r2SCAN+rVV10 run on C12H8MnN10 (P-1) finished: electron effective mass = 6.00 m₀
r2SCAN+rVV10 run on CoSCl (#59) finished: electron effective mass = 0.55 m₀
r2SCAN+rVV10 run on Rb2NaAsBr6 (#14) finished: electron effective mass = 0.69 m₀
WC run on vacancy-ordered double perovskite rubidium hexachlorostannate finished: electron effective mass = 0.44 m₀
r2SCAN run on K3Nd(PO4)2 (P21/m) finished: electron effective mass = 1.00 m₀
r2SCAN+U run on Cs2NiAtO6 (#12) finished: electron effective mass = 13.00 m₀
r2SCAN run on silver chromium diselenide (#194) finished: electron effective mass = 0.70 m₀
SCAN+rVV10 run on hexagonal cadmium telluride, +1.5% [0001]/[11-20] shear strain finished: electron effective mass = 0.08 m₀ [observed: unstrained CdTe (F-43m): electron mass 0.11 m_e (298 K)]
r2SCAN run on KNaO (Cmce) finished: electron effective mass = 0.41 m₀
r2SCAN+rVV10 run on In2TeSe2 (#12) finished: electron effective mass = 0.21 m₀
rVV10 run on ordered MgS0.6Te0.4 (#119) finished: electron effective mass = 0.22 m₀
r2SCAN run on BYF (#123) finished: electron effective mass = 0.81 m₀
r2SCAN run on CsGeSbI6 (#163) finished: electron effective mass = 0.64 m₀
r2SCAN+rVV10 run on KLiMgBr4 (#11) finished: electron effective mass = 0.37 m₀
r2SCAN+rVV10 run on C16H24N6O8 (#2) finished: electron effective mass = 9.40 m₀
PBEsol run on Ba2CN2Cl2 (#12) finished: electron effective mass = 0.48 m₀